Simulation summary

EAM (force field) predicts that Mo4Ti (space group C2/m) (+3% biaxial strain in the (010) plane) has a strain energy of 31.25 meV/atom and an average of the two in-plane principal stresses (tension taken as positive) of 9.868 GPa.
MACE-MPA-0+D3(BJ) (machine-learned potential) predicts that ordered In0.2Ga0.8As0.4Sb0.6 (space group Imm2) (-1% biaxial strain in the (001) plane) has a strain energy of 1.046 meV/atom and an average of the two in-plane principal stresses (tension taken as positive) of -0.616 GPa.
Tersoff (force field) predicts that wurtzite gallium nitride (+1.2% uniaxial strain along [11-20]) has a strain energy of 1.343 meV/atom and a uniaxial stress (+ tensile, − compressive) of 3.164 GPa.
DFT (PBEsol) predicts that KBiO2 (space group C2/c) (+3% biaxial strain in the (010) plane, other dimensions held) has a strain energy of 11.16 meV/atom and an average of the two in-plane principal stresses (tension taken as positive) of 2.953 GPa.
DFT (PBEsol) gives TaNb3P8 (space group P1) (+3.6% biaxial strain in the (001) plane) a strain energy of 37.28 meV/atom and an average of the two in-plane principal stresses (tension taken as positive) of 9.840 GPa.
r2SCAN meta-GGA gives AuCaSrSb (space group F-43m) (+1.5% uniaxial strain along [100]) a strain energy of 0.948 meV/atom and a uniaxial stress (+ tensile, − compressive) of 0.711 GPa.
EAM (force field) gives TiAl2 (space group I41/amd) (-0.8% biaxial strain in the (100) plane) a strain energy of 1.220 meV/atom and an average of the two in-plane principal stresses (tension taken as positive) of -1.508 GPa.
mBEEF gives cubic boron arsenide (space group F-43m) (-0.8% uniaxial strain along [110]) a strain energy of 0.947 meV/atom and a uniaxial stress (+ tensile, − compressive) of -2.704 GPa.
r2SCAN meta-GGA gives zinc-blende CdTe (space group F-43m) (+3% shear strain between [001] and [110]) a strain energy of 1.993 meV/atom and a σ_shear of 0.598 GPa.
MACE-MPA-0 (machine-learned potential) gives wurtzite ZnTe (space group P63mc) (+2% biaxial strain in the (11-20) plane) a strain energy of 6.136 meV/atom and an average of the two in-plane principal stresses (tension taken as positive) of 1.626 GPa.
DFT (PBEsol) predicts that In5Cu2Ag (space group Cm) (-0.8% biaxial strain in the (001) plane) has a strain energy of 0.742 meV/atom and an average of the two in-plane principal stresses (tension taken as positive) of -0.764 GPa.
SevenNet-l3i5 (machine-learned potential) predicts that Ce2O2S (space group P-3m1) (+2% biaxial strain in the (0001) plane) has a strain energy of 6.991 meV/atom and an average of the two in-plane principal stresses (tension taken as positive) of 2.930 GPa.
r2SCAN meta-GGA gives SnLa2SrO6 (space group R-3) (-4.5% uniaxial strain along [11-20], other dimensions held) a strain energy of 21.53 meV/atom and a uniaxial stress (+ tensile, − compressive) of -10.02 GPa.
PET-MAD-S 1.6 (machine-learned potential) predicts that Ag3Ru4 (space group R-3m) (+2% biaxial strain in the (0001) plane, other dimensions held) has a strain energy of 18.18 meV/atom and an average of the two in-plane principal stresses (tension taken as positive) of 9.178 GPa.
PET-OMat-S (machine-learned potential) gives MnCo2Ge (space group Fm-3m) (-4.5% biaxial strain in the (001) plane, other dimensions held) a strain energy of 71.35 meV/atom and an average of the two in-plane principal stresses (tension taken as positive) of -23.54 GPa.
r2SCAN meta-GGA gives Zn2MgSSe2 (space group I-4m2) (+3% biaxial strain in the (100) plane, other dimensions held) a strain energy of 17.42 meV/atom and an average of the two in-plane principal stresses (tension taken as positive) of 3.956 GPa.
TM gives AlCu (space group P6/mmm) (+2.4% uniaxial strain along [1-100]) (remark: doubtful) a strain energy of 1.480 meV/atom.
vdW-DF3-opt2 predicts that PNO (space group Cc) (+2% biaxial strain in the (001) plane) has a strain energy of 2.067 meV/atom and an average of the two in-plane principal stresses (tension taken as positive) of 1.439 GPa.
GFN1-xTB (tight binding) gives anti-rutile dititanium nitride (+2.4% biaxial strain in the (100) plane, other dimensions held) a strain energy of -48.97 meV/atom and an average of the two in-plane principal stresses (tension taken as positive) of 6.881 GPa.
PET-MAD-S 1.6 (machine-learned potential) gives Ti2MgO4 spinel (space group Fd-3m) (-1% uniaxial strain along [001]) a strain energy of 0.381 meV/atom and a uniaxial stress (+ tensile, − compressive) of -1.138 GPa.
rev-vdW-DF2 predicts that trigonal Se (space group P3121) (+0.8% biaxial strain in the (11-20) plane) has a strain energy of 0.606 meV/atom and an average of the two in-plane principal stresses (tension taken as positive) of 0.517 GPa.
DFT (PBEsol) predicts that wurtzite beryllium selenide (+3% biaxial strain in the (11-20) plane) has a strain energy of 15.03 meV/atom and an average of the two in-plane principal stresses (tension taken as positive) of 5.059 GPa.
Tersoff (force field) predicts that GeSi5 (space group P2/c) (+3% biaxial strain in the (001) plane) has a strain energy of 15.82 meV/atom and an average of the two in-plane principal stresses (tension taken as positive) of 4.029 GPa.
PET-MAD-S 1.6+D3(BJ) (machine-learned potential) gives ordered Hf0.5Ti0.5SiO4 (space group C222) (-1.5% uniaxial strain along [010]) a strain energy of 1.581 meV/atom and a uniaxial stress (+ tensile, − compressive) of -3.119 GPa.